Simulation summary

r2SCAN predicts that tetragonal GeSbZr4 [P4/mcc, no. 124] has a Sb 5s PDOS per atom integrated over occupied states of 1.5, a band center ε_5s − EF of occupied Sb states of -10.70 eV, a Sb 5p PDOS per atom integrated over occupied states of 3.5 and a band center ε_5p − EF of occupied Sb states of -4.19 eV.

r2SCAN predicts that orthorhombic AuCaRh [Imma, no. 74] has a Rh 4d PDOS per atom integrated over occupied states of 8.7, a band center ε_4d − EF of occupied Rh states of -1.94 eV, an Au 5d PDOS per atom integrated over occupied states of 9.7 and a band center ε_5d − EF of occupied Au states of -5.06 eV.

r2SCAN predicts that La2HfCo9 [R-3m] has a La 5d PDOS per atom integrated over occupied states of 2.7, a band center ε_5d − EF of occupied La states of -2.54 eV, a La 4f PDOS per atom integrated over occupied states of 0.3, a band center ε_4f − EF of occupied La states of -1.55 eV, a Hf 5d PDOS per atom integrated over occupied states of 3.0 and a band center ε_5d − EF of occupied Hf states of -2.77 eV.

r2SCAN+rVV10 predicts that triclinic C20H18N4O12S2 [P-1, no. 2] has a C 2p PDOS per atom integrated over occupied states of 2.6, an occupied C 2p band center relative to the valence band maximum of -5.35 eV, a H 1s PDOS per atom integrated over occupied states of 0.6, an occupied H 1s band center relative to the valence band maximum of -7.26 eV, an O 2p PDOS per atom integrated over occupied states of 4.8 and an occupied O 2p band center relative to the valence band maximum of -3.92 eV.

r2SCAN predicts that rhombohedral Hf2Rh3Sn2 [R3m, no. 160] has a Hf 5d PDOS per atom integrated over occupied states of 2.9, a band center ε_5d − EF of occupied Hf states of -3.13 eV, a Rh 4d PDOS per atom integrated over occupied states of 8.4, a band center ε_4d − EF of occupied Rh states of -3.33 eV, a Sn 5s PDOS per atom integrated over occupied states of 1.3 and a band center ε_5s − EF of occupied Sn states of -8.67 eV.

r2SCAN gives tetragonal MnSi2WY [I-4m2, no. 119] an Y 4d PDOS per atom integrated over occupied states of 2.2, a band center ε_4d − EF of occupied Y states of -2.88 eV, a W 5d PDOS per atom integrated over occupied states of 5.3, a band center ε_5d − EF of occupied W states of -2.45 eV, a Mn 3d PDOS per atom integrated over occupied states of 5.7 and a band center ε_3d − EF of occupied Mn states of -2.53 eV.